First-principles data

With MACE-MPA-0 (machine-learned potential), we obtain for MgPb3S2Se2 (R-3m, no. 166) a unit cell volume (hexagonal axes, Z = 3) of 628.0 Å³.